First-principles data

Task: estimate the r²SCAN+rVV10 result for La8P3NTe4 in R-3m, rhombohedral.
Answer: shear modulus 40.1 GPa, Young's modulus of elasticity 101 GPa, Poisson ratio 0.27, ρ 6.15 g/cm3, bulk modulus B 71.8 GPa and universal anisotropy factor AU 1.2

Task: estimate the r²SCAN+rVV10 result for Ba20As11 in P-1.
Answer: per-atom electron population of the occupied Ba(5p) states 6.0, normalized first moment of the occupied Ba 5p projected density of states about EF -14.50 eV, per-atom electron population of the occupied As(4s) states 1.8, normalized first moment of the occupied As 4s projected density of states about EF -10.08 eV, per-atom electron population of the occupied As(4p) states 4.9 and normalized first moment of the occupied As 4p projected density of states about EF -2.18 eV

Q: What does r²SCAN give for RbMo2HgSb5 in I4/mcm?
A: The average volume per atom is 28.6 A^3/atom.

Task: estimate the r²SCAN+U result for double perovskite Sr2NiIrO6 in P21/c, monoclinic.
Answer: shear modulus 62 GPa and Young's modulus of elasticity 163 GPa